{"formula": "GdTe2", "sg": "Immm", "xc": "r2SCAN", "volume of the unit cell (12 atoms) [Å³]": 379.6}
{"formula": "Na2PdS2", "sg": "Cmc21", "xc": "HSE06+D3", "volume of the unit cell [Å³]": 371.2, "number of formula units Z": 4, "volume per atom [Å³]": 18.56}
{"formula": "Heusler ZrPd2Al", "sg": "Fm-3m, #225", "xc": "WC", "volume of the unit cell [Å³]": 261.5, "number of atoms in the cell": 16}
{"formula": "CaLiBi", "sg": "I4/mmm, #139", "xc": "OFR2", "volume of the unit cell [Å³]": 322.1, "number of formula units Z": 4}
{"formula": "MnFe14Ga", "sg": "Cmmm, #65", "xc": "r2SCAN", "volume of the unit cell [Å³]": 382.7, "number of formula units Z": 2}
{"formula": "Sc2SeO", "sg": "R-3m", "xc": "HISS", "volume of the unit cell (hexagonal axes, 12 atoms) [Å³]": 181.6}
{"formula": "Na4ZnP2", "sg": "R-3m, #166", "xc": "SOGGA", "volume of the unit cell (hexagonal axes) [Å³]": 511.9, "number of atoms in the cell": 21, "volume per atom [Å³]": 24.38}
{"formula": "PtPdCo2Si4", "sg": "Pm, #6", "xc": "PBE", "volume of the unit cell [Å³]": 107.6, "number of formula units Z": 1}
{"formula": "NbMo2Se2Te4", "sg": "P-6m2, #187", "xc": "rVV10", "volume of the unit cell (Z = 1) [Å³]": 233.4}
{"formula": "rock-salt lithium fluoride", "xc": "WC", "volume of the unit cell (Z = 4) [Å³]": 66.64}
{"formula": "PuAsS", "sg": "P4/nmm, #129", "xc": "r2SCAN", "volume of the unit cell [Å³]": 128.2, "number of atoms in the cell": 6}
{"formula": "LiTiB4", "sg": "P6/mmm, #191", "xc": "r2SCAN", "volume of the unit cell (Z = 1) [Å³]": 53.34}
{"formula": "Ga6P5As", "sg": "C222, #21", "xc": "PET-OMAD-S (machine-learned potential)", "volume of the unit cell (24 atoms) [Å³]": 492.2}
{"formula": "Ti3NbCo4Ni2Al2", "sg": "Cm", "xc": "PBEsol", "volume of the unit cell (24 atoms) [Å³]": 304.2}
{"formula": "LaRh6Ge3As", "sg": "P-6m2, #187", "xc": "r2SCAN", "volume of the unit cell [Å³]": 173.6, "number of atoms in the cell": 11, "volume per atom [Å³]": 15.78}
{"formula": "Cd2ZrScBi2", "sg": "P-4m2, #115", "xc": "MACE-MPA-0 (machine-learned potential)", "volume of the unit cell [Å³]": 154.4, "number of atoms in the cell": 6}
{"formula": "Ti2NbMoFe2", "sg": "C2/m, #12", "xc": "PBEsol", "volume of the unit cell (12 atoms) [Å³]": 173.7}
{"formula": "Sr2ReCdO6", "sg": "Fm-3m", "xc": "r2SCAN", "volume of the unit cell [Å³]": 552.1, "number of atoms in the cell": 40, "volume per atom [Å³]": 13.80}
{"formula": "Ca2Fe2As3P", "sg": "Pm, #6", "xc": "r2SCAN", "volume of the unit cell [Å³]": 313.0, "number of formula units Z": 2, "volume per atom [Å³]": 19.56}
{"formula": "Fr3RbCu4", "sg": "Pmmm, #47", "xc": "vdW-DF2", "volume of the unit cell (8 atoms) [Å³]": 361.3, "volume per atom [Å³]": 45.16}
{"formula": "RbNd2CuSeS3", "sg": "Cmcm, #63", "xc": "r²SCAN+rVV10", "volume of the unit cell [Å³]": 818.2, "number of atoms in the cell": 32}
{"formula": "LaNi3", "sg": "R-3m, #166", "xc": "r2SCAN", "volume of the unit cell (hexagonal axes, 12 atoms) [Å³]": 205.4, "volume per atom [Å³]": 17.12}
{"formula": "GeSi3", "sg": "Fmm2, #42", "xc": "r2SCAN", "volume of the unit cell [Å³]": 349.6, "number of formula units Z": 4}
{"formula": "Ca3Ru2", "sg": "P4132", "xc": "PBEsol", "volume of the unit cell (20 atoms) [Å³]": 425.9}